First-principles data

* Ta₄WCr (space group P4/mmm): DFT (r2SCAN) elastic modulus c11 348 GPa, elastic modulus c12 153 GPa, elastic modulus c13 159 GPa, elastic modulus c33 334 GPa, elastic modulus c44 60.0 GPa, elastic modulus c66 53.7 GPa